Cr3NiRh12 [#123] by r2SCAN → elastic shear modulus 143 GPa, tensile modulus 358 GPa, Poisson's ratio σ 0.25, theoretical density 11.2 g/cm³, bulk modulus B 241 GPa, universal elastic anisotropy (AU) 0.44
V4SiC2As [P-6m2] by r2SCAN → elastic shear modulus 113 GPa, tensile modulus 289 GPa, Poisson's ratio σ 0.28, theoretical density 5.96 g/cm³, bulk modulus B 214 GPa, universal elastic anisotropy (AU) 0.97
Cu2LaNi2 [#139] by r2SCAN → elastic shear modulus 29.2 GPa, tensile modulus 80.2 GPa, Poisson's ratio σ 0.37, theoretical density 8.03 g/cm³, bulk modulus B 104 GPa, universal elastic anisotropy (AU) 0.41
YAg4In [F-43m] by r2SCAN → elastic shear modulus 40.2 GPa, tensile modulus 105 GPa, Poisson's ratio σ 0.31, theoretical density 8.79 g/cm³, bulk modulus B 92.0 GPa, universal elastic anisotropy (AU) 0.21
BaCu2GeSe4 [#152] by r2SCAN+rVV10 → elastic shear modulus 27.2 GPa, tensile modulus 69.8 GPa, Poisson's ratio σ 0.28, theoretical density 5.51 g/cm³, bulk modulus B 53.5 GPa, universal elastic anisotropy (AU) 0.00 [observed: BaCu2GeSe4 (trigonal, P31): density 5.451 g/cm³ (from X-ray cell)]
Al2Y8Zn [#12] by r2SCAN → elastic shear modulus 24.2 GPa, tensile modulus 62.1 GPa, Poisson's ratio σ 0.28, theoretical density 4.48 g/cm³, bulk modulus B 46.2 GPa, universal elastic anisotropy (AU) 1.2
GeSeTe [#1] by r2SCAN+rVV10 → elastic shear modulus 12.7 GPa, tensile modulus 31.7 GPa, Poisson's ratio σ 0.25, theoretical density 5.13 g/cm³, bulk modulus B 15.7 GPa, universal elastic anisotropy (AU) 4.0 [observed: GeSeTe (β): density 5.2 g/cm³ (phase obtained by shock compression)]
NiO6SbSr2 [#87] by r2SCAN+U → elastic shear modulus 70.1 GPa, tensile modulus 181 GPa, Poisson's ratio σ 0.29, theoretical density 6.17 g/cm³, bulk modulus B 141 GPa, universal elastic anisotropy (AU) 0.34
CuPd2Te4 [C2/m] by r2SCAN → elastic shear modulus 23.1 GPa, tensile modulus 62.5 GPa, Poisson's ratio σ 0.35, theoretical density 8.08 g/cm³, bulk modulus B 69.4 GPa, universal elastic anisotropy (AU) 0.71
In5Sn [#12] by r2SCAN → elastic shear modulus 11.5 GPa, tensile modulus 31.7 GPa, Poisson's ratio σ 0.37, theoretical density 7.09 g/cm³, bulk modulus B 41.8 GPa, universal elastic anisotropy (AU) 4.3
In2CrF6 [P-1] by r2SCAN+U → elastic shear modulus 23.8 GPa, tensile modulus 61.8 GPa, Poisson's ratio σ 0.30, theoretical density 5.22 g/cm³, bulk modulus B 45.8 GPa, universal elastic anisotropy (AU) 1.2
tavorite FeHLiO5P by r2SCAN+U → elastic shear modulus 62.2 GPa, tensile modulus 153 GPa, Poisson's ratio σ 0.23, theoretical density 3.31 g/cm³, bulk modulus B 93.4 GPa, universal elastic anisotropy (AU) 0.28 [observed: density 3.288 g/cm³ (tavorite)]
Al2MnO2Ru3Zr6 [#99] by r2SCAN → elastic shear modulus 81 GPa, tensile modulus 209 GPa
Sc3CuAl3Si2 [P-62m] by r2SCAN → elastic shear modulus 73.6 GPa, tensile modulus 179 GPa, Poisson's ratio σ 0.22, theoretical density 3.70 g/cm³, bulk modulus B 107 GPa, universal elastic anisotropy (AU) 0.23
CaF7V [#11] by r2SCAN → elastic shear modulus 17.2 GPa, tensile modulus 46.1 GPa, Poisson's ratio σ 0.34, theoretical density 3.44 g/cm³, bulk modulus B 38.9 GPa, universal elastic anisotropy (AU) 8.0
Fe2Zn3Zr3 [#189] by r2SCAN → elastic shear modulus 49.1 GPa, tensile modulus 128 GPa, Poisson's ratio σ 0.30, theoretical density 7.06 g/cm³, bulk modulus B 107 GPa, universal elastic anisotropy (AU) 0.54
Ti3GaC [Pm-3m] by r2SCAN → elastic shear modulus 105 GPa, tensile modulus 260 GPa
InLa6Sb2Te3 [#12] by r2SCAN+rVV10 → elastic shear modulus 28.7 GPa, tensile modulus 73.4 GPa, Poisson's ratio σ 0.28, theoretical density 6.31 g/cm³, bulk modulus B 55.3 GPa, universal elastic anisotropy (AU) 2.6
InS [#58] by r2SCAN → elastic shear modulus 19 GPa, tensile modulus 47 GPa
V4GaAlN2 [P-6m2] by r2SCAN → elastic shear modulus 124 GPa, tensile modulus 297 GPa, Poisson's ratio σ 0.19, theoretical density 5.86 g/cm³, bulk modulus B 162 GPa, universal elastic anisotropy (AU) 0.10
AgBiS3Sr [#11] by r2SCAN+rVV10 → elastic shear modulus 25.9 GPa, tensile modulus 66.7 GPa, Poisson's ratio σ 0.29, theoretical density 5.69 g/cm³, bulk modulus B 50.9 GPa, universal elastic anisotropy (AU) 0.73
MgCuAuGa [F-43m] by r2SCAN → elastic shear modulus 20.0 GPa, tensile modulus 56.4 GPa, Poisson's ratio σ 0.41, theoretical density 9.56 g/cm³, bulk modulus B 106 GPa, universal elastic anisotropy (AU) 12
Ca2P [R-3m] by r2SCAN → elastic shear modulus 13 GPa, tensile modulus 33 GPa
Cs2GeHgTe6Zn2 [#15] by r2SCAN → elastic shear modulus 9 GPa, tensile modulus 24 GPa